Calculated properties

orthorhombic ZrB (space group Pnma, orthorhombic); HSE06 hybrid DFT; volume of the unit cell (Z = 4): 107.6 Å³; volume per atom: 13.45 Å³
tetragonal Ti12Cu3Ni (space group I4/mmm, tetragonal); HSE06 hybrid DFT; volume of the unit cell: 499.5 Å³; number of formula units Z: 2
Mg2PtSi (space group P63/mmc); r2SCAN-L; volume of the unit cell: 134.8 Å³; number of formula units Z: 2
tetragonal Pt5Cu4 (space group I4/mmm, tetragonal); r2SCAN meta-GGA; volume of the unit cell: 248.4 Å³; number of formula units Z: 2
orthorhombic MgHgSe2 (space group Pmn2_1, orthorhombic); SevenNet-l3i5 (machine-learned potential); volume of the unit cell: 213.8 Å³; number of formula units Z: 2
Cu2InAlTe4 (space group I-42m); HSE06+D3; volume of the unit cell: 441.0 Å³; number of atoms in the cell: 16
HfNbIr2Si2 (space group P21/m); r2SCAN meta-GGA; volume of the unit cell: 183.0 Å³; number of atoms in the cell: 12
monoclinic AlGa3P2Sb2 (space group C2, monoclinic); PET-OMAD-S+D3(BJ) (machine-learned potential); volume of the unit cell: 370.9 Å³; number of formula units Z: 2
rhombohedral Lu2CI2 (space group R-3m, rhombohedral); r2SCAN+D4; volume of the unit cell (hexagonal axes, Z = 3): 383.9 Å³
ordered Hf0.5Zr0.5O2 (space group I-4m2, tetragonal); SevenNet-0 (machine-learned potential); volume of the unit cell: 174.9 Å³; number of atoms in the cell: 12
monoclinic HfPtSe4 (space group P2/m, monoclinic); r2SCAN+D3(BJ); volume of the unit cell: 140.6 Å³; number of formula units Z: 1
cubic SiGe (space group Fm-3m, cubic); GFN1-xTB (tight binding); volume of the unit cell: 147.0 Å³; number of formula units Z: 4; volume per atom: 18.37 Å³